* B1 CdSe: DFT-PBEsol volume of the unit cell (8 atoms) 179.0 Å³
* Heusler TiRu2Sn (Fm-3m, cubic): DFT (LDA) volume of the unit cell 236.7 Å³, number of formula units Z 4, volume per atom 14.79 Å³
* V3CB2 (Amm2, orthorhombic): DFT-r2SCAN volume of the unit cell 234.0 Å³, number of formula units Z 4, volume per atom 9.752 Å³
* SrNiF6 (R-3, rhombohedral): SCAN+rVV10 volume of the unit cell (hexagonal axes) 308.1 Å³, number of atoms in the cell 24, volume per atom 12.84 Å³
* LaNiAs (P63/mmc, hexagonal): DFT-r2SCAN volume of the unit cell (12 atoms) 246.8 Å³, volume per atom 20.57 Å³
* LaYCu2 (Amm2, orthorhombic): r²SCAN+SOC volume of the unit cell (8 atoms) 186.1 Å³
* K2Na2Cu4Te3Se (Cm, monoclinic): DFT-HSE06 volume of the unit cell 615.0 Å³, number of atoms in the cell 24
* K5AgS3 (P-62m): PW91 volume of the unit cell (Z = 1) 300.5 Å³
* TlTbW2O8 (C2/c, monoclinic): DFT-r2SCAN volume of the unit cell (48 atoms) 642.7 Å³
* Rb4AgScF10 (P4/mmm): r²SCAN+rVV10 volume of the unit cell 298.2 Å³, number of atoms in the cell 16
* Mn2PdCdSb2 (R3m, rhombohedral): DFT-PBEsol (remark: not the ground state) volume of the unit cell (hexagonal axes, Z = 3) 385.3 Å³
* RuCoAl2 (P4/mmm, tetragonal): SevenNet-l3i5 (machine-learned potential) volume of the unit cell 50.67 Å³, number of atoms in the cell 4, volume per atom 12.67 Å³
* InAlSb2 (F-43m): DFT-PBEsol volume of the unit cell 2040 Å³, number of formula units Z 16
* LiIr2Si (Fm-3m): DFT (LDA) volume of the unit cell 189.1 Å³, number of atoms in the cell 16, volume per atom 11.82 Å³
* Pr2Ni3Ga (R-3m, rhombohedral): DFT-PBEsol volume of the unit cell (hexagonal axes) 303.5 Å³, number of formula units Z 3
* LaPtSb (Cmcm): r²SCAN+SOC volume of the unit cell 305.9 Å³, number of formula units Z 4
* Li4Sr3Sn2N6 (C2/m): SevenNet-0 (machine-learned potential) volume of the unit cell (Z = 2) 444.5 Å³
* Co2FeMg (Fm-3m): SevenNet-0 (machine-learned potential) volume of the unit cell 198.9 Å³, number of formula units Z 4
* ScHBrI (P3m1, trigonal): rev-vdW-DF2 volume of the unit cell 341.6 Å³, number of formula units Z 4
* CuAgCdGeS3Se (P1, triclinic): DFT-PBEsol volume of the unit cell 172.0 Å³, number of atoms in the cell 8
* Ta2O5 (Pmm2, orthorhombic): PET-OMat-S (machine-learned potential) volume of the unit cell 179.0 Å³, number of atoms in the cell 14
* HfTiSi4 (Amm2): DFT-r2SCAN volume of the unit cell 182.4 Å³, number of formula units Z 2
* NiPt2Te2 (R-3m, rhombohedral): DFT-r2SCAN volume of the unit cell (hexagonal axes) 285.3 Å³, number of formula units Z 3
* Fe2B (I4/mcm): PET-OMat-S (machine-learned potential) volume of the unit cell (12 atoms) 108.3 Å³
* Si (C2/m, monoclinic): DFT-r2SCAN volume of the unit cell 335.2 Å³, number of atoms in the cell 16, volume per atom 20.95 Å³
* RbInPo (P21/m): DFT-r2SCAN volume of the unit cell 252.9 Å³, number of formula units Z 2, volume per atom 42.15 Å³
* In2SbP (P-4m2, tetragonal): DFT-PBEsol volume of the unit cell (4 atoms) 119.2 Å³
* Hf3Zr5C2N2 (C2): DFT-r2SCAN volume of the unit cell 397.4 Å³, number of atoms in the cell 24
* Co6Pd (R-3m): DFT-PBEsol volume of the unit cell (hexagonal axes) 234.0 Å³, number of atoms in the cell 21
* olivine LiScGeO4: r²SCAN+U volume of the unit cell 316.7 Å³, number of atoms in the cell 28
* CuAlO2 (Pna21, orthorhombic): DFT-HSE06 volume of the unit cell 177.8 Å³, number of atoms in the cell 16
* Tl2O (R-3m): BLYP (remark: it relaxed far from the starting structure) volume of the unit cell (hexagonal axes) 888.8 Å³, number of formula units Z 6